compound, symmetry, theory, result
BaSr3Mg2, "P4/mmm, No. 123", r2SCAN meta-GGA, E_coh 1.83 eV atom⁻¹; density ρ 2.76 g/cm³
La3CuO, "Cmcm, No. 63", r2SCAN meta-GGA, E_coh 4.95 eV atom⁻¹; density ρ 6.77 g/cm³
Cs2FeTe2, "Ibam, No. 72", r2SCAN+rVV10, E_coh 3.16 eV atom⁻¹; density ρ 4.64 g/cm³; DFT+SOC formation energy -0.859 eV atom⁻¹
Cs2RbTaPo4, I-42m, r2SCAN+rVV10, E_coh 3.28 eV atom⁻¹; density ρ 6.01 g/cm³; DFT+SOC formation energy -0.650 eV atom⁻¹
NaBr11, "P-1, No. 2", r2SCAN+rVV10, E_coh 1.75 eV atom⁻¹; density ρ 3.95 g/cm³
LiCePo2, R-3m, r2SCAN+rVV10, E_coh 3.96 eV atom⁻¹; density ρ 7.14 g/cm³; DFT+SOC formation energy -1.153 eV atom⁻¹
Sr3Ca4Ag, "P4/mmm, No. 123", r2SCAN meta-GGA, E_coh 2.12 eV atom⁻¹; density ρ 2.58 g/cm³
La3AgO, "Cmcm, No. 63", r2SCAN+rVV10, E_coh 5.06 eV atom⁻¹; density ρ 7.11 g/cm³
CsZr2Cl7, "P2_1/m, No. 11", r2SCAN+rVV10, E_coh 4.41 eV atom⁻¹; density ρ 3.41 g/cm³
CaI4, "P-1, No. 2", r2SCAN+rVV10, E_coh 2.68 eV atom⁻¹; density ρ 4.59 g/cm³; DFT+SOC formation energy -1.064 eV atom⁻¹
SrCa6, "R-3, No. 148", r2SCAN meta-GGA, E_coh 2.02 eV atom⁻¹; density ρ 1.74 g/cm³
Ba2CdH6, "P-3m1, No. 164", AFQMC, E_coh 2.489 eV atom⁻¹
Ba4PdP, "P2/m, No. 10", r2SCAN+rVV10, E_coh 3.49 eV atom⁻¹; density ρ 3.96 g/cm³
PuRu2Sn, "Fm-3m, No. 225", r2SCAN meta-GGA, E_coh 5.06 eV atom⁻¹; density ρ 13.08 g/cm³; DFT+SOC formation energy -0.344 eV atom⁻¹
KBaAmO4, "I4mm, No. 107", r2SCAN meta-GGA, E_coh 4.99 eV atom⁻¹; density ρ 6.48 g/cm³; DFT+SOC formation energy -2.712 eV atom⁻¹
La5Sc3, Cmmm, r2SCAN meta-GGA, E_coh 3.89 eV atom⁻¹; density ρ 5.36 g/cm³
BaSr2Au, "Cmcm, No. 63", r2SCAN+rVV10, E_coh 2.87 eV atom⁻¹; density ρ 4.96 g/cm³; DFT+SOC formation energy -0.398 eV atom⁻¹
Ba2YbAmO6, C2/m, r2SCAN meta-GGA, E_coh 5.65 eV atom⁻¹; density ρ 8.23 g/cm³; DFT+SOC formation energy -3.179 eV atom⁻¹
Na3Ca2NpSe6, "C2/m, No. 12", r2SCAN+rVV10, E_coh 4.11 eV atom⁻¹; density ρ 4.67 g/cm³; DFT+SOC formation energy -1.702 eV atom⁻¹
Ba6As2O, "P2_1/c, No. 14", r2SCAN+rVV10, E_coh 3.82 eV atom⁻¹; density ρ 4.98 g/cm³